DFT results

SOGGA gives ScTiCu4 in P4/mmm a cell volume V (Z = 1) of 81.81 Å³ and a volume per atom of 13.63 Å³.

r2SCAN+rVV10 gives In2NP in P-3m1, no. 164 a cell volume V (4 atoms) of 66.26 Å³.

MACE-MPA-0 (machine-learned potential) predicts that Sc3CoAl3Ge2 in P-62m, no. 189 has a cell volume V (9 atoms) of 151.4 Å³ and a volume per atom of 16.82 Å³.

PBEsol gives ZrTiN2 in C2/m a cell volume V of 85.53 Å³, a number of formula units Z of 2 and a volume per atom of 10.69 Å³.

BLYP gives aluminum phosphide in P4_2/mnm, no. 136 a cell volume V of 184.3 Å³ and a number of atoms in the cell of 8.

PBEsol predicts that Sr4Ca3 in I4/mmm, no. 139 has a cell volume V of 650.0 Å³ and a number of atoms in the cell of 14.

PBEsol predicts that ZrPd7Pt in Imm2, no. 44 has a cell volume V (18 atoms) of 271.2 Å³.

MACE-MPA-0 (machine-learned potential) gives Ta2NbGe6 in C222, no. 21 a cell volume V (18 atoms) of 292.2 Å³ and a volume per atom of 16.23 Å³.